Computed values

rhombohedral ordered Hg0.5Cd0.5Te in R3m, no. 160, free holes by r²SCAN + SOC (remark: The undoped crystal's own electrons and holes change the coefficient by 10 μV/K or more up to 10¹⁹ per cm³ at 300 K, up to 10¹⁹ at 600 K and up to 10²⁰ at 900 K, and the second set's often at heavier doping and lower temperature too. Those values, of which some even have their sign reversed, hang on the gap, and on giving electrons and holes the same relaxation time. r2SCAN can close a real gap. HSE06 gives these bands a gap of 0.32 eV) => Seebeck coefficient at 600 K (doping 1e+18 per cm³) -50 μV/K, Seebeck coefficient at 600 K (doping 1e+19 per cm³) 122 μV/K, Seebeck coefficient at 600 K (doping 1e+20 per cm³) 162 μV/K, Seebeck coefficient at 600 K (doping 1e+21 per cm³) 54 μV/K
Pm-3m KZnF3(100) on Fd-3m Ge(100) by r²SCAN+rVV10 with HSE06 band edges => valence offset (film less substrate) -4.12 eV, conduction offset (film less substrate) 1.59 eV
tetragonal scandium silver selenide Sc5AgSe8 in I-4, no. 82 by GGA-PBEsol => formation energy -1.47 eV per atom
Ba4VN4 in P-1 by r²SCAN+rVV10 => bulk modulus 36 GPa